crystal  symmetry  theory  result
CdHg<sub>2</sub>Zn<sub>3</sub>Se<sub>6</sub>  Pmm2  PET-OMat-S+D3(BJ) (machine-learned potential)  E<sub>form</sub> -0.45 eV per atom
Mg<sub>5</sub>AuGa<sub>4</sub>  P4/mmm  r2SCAN  C11 64.9 GPa; C12 61.6 GPa; C13 53.5 GPa; C33 67.7 GPa; C44 31.3 GPa; C66 30.8 GPa